First-principles data

Tl2GeS3 (P-1)
functional: r²SCAN, on the structure from HSEsol, of the electrons alone, at long wavelengths
refractive index n (r2SCAN): 2.588
Δn (r2SCAN): 0.243